Simulation summary

trigonal InSiO3 in P-31m, No. 162, at the lattice parameters of InGeO3 by DFT (PBEsol) -> elastic Debye temperature 466.6 K
tetragonal W2SiP in P4mm, No. 99 by DFT (PBEsol) -> elastic Debye temperature 505.5 K
tetragonal BeMgSi2P4 in I-4, No. 82 by DFT (PBEsol) -> elastic Debye temperature 549.5 K
monoclinic InScAlN3 in C2/m, No. 12 by MACE-MPA-0 (machine-learned potential) -> elastic Debye temperature 675.3 K
orthorhombic ordered Ga0.5Al0.5BAs2 in Amm2, No. 38 by MACE-MPA-0+D3(BJ) (machine-learned potential) -> elastic Debye temperature 351.8 K
monoclinic La4N2Te3 in C2/c, No. 15 by DFT (PBEsol) -> elastic Debye temperature 226.8 K
ZrPdSi in P-6m2 by DFT (PBEsol) -> elastic Debye temperature 417.9 K
tetragonal CuInSn in P42/mmc, No. 131 by PET-OMat-S (machine-learned potential) -> elastic Debye temperature 187.9 K
orthorhombic TiMo7 in Cmmm, No. 65 by DFT (PBEsol) -> elastic Debye temperature 463.6 K
monoclinic V2Al3 in C2/m, No. 12 by hybrid DFT (HSE06) -> elastic Debye temperature 656.9 K
tetragonal ordered SrW0.5Mo0.5O4 in I-4, No. 82 by DFT (PBEsol) -> elastic Debye temperature 332.6 K
Mg6STe5 in C2/m by PET-OMat-S (machine-learned potential) -> elastic Debye temperature 304.6 K
monoclinic Ag2Ga2SO3 in C2, No. 5 by SevenNet-l3i5 (machine-learned potential) -> elastic Debye temperature 238.2 K
rhombohedral CdYAsSe in R3m, No. 160 by DFT (PBEsol) -> elastic Debye temperature 137.8 K
orthorhombic SrMgZn2F8 in Cmmm, No. 65 by DFT (PBEsol) -> elastic Debye temperature 384.8 K
monoclinic VAg4 in C2/m, No. 12 by PET-OMat-S (machine-learned potential) -> elastic Debye temperature 229.5 K